DFT results

DFT (r2SCAN) gives inverse perovskite Sr3SnO (under biaxial strain of -2% in the (001) plane) an optical reflectivity at a wavelength of 589 nm of 33.31 %, a 589 nm refractive index of 3.188, an imaginary refractive index (589 nm) of 1.257, a 193 nm refractive index of 1.076 and an imaginary refractive index (193 nm) of 1.398.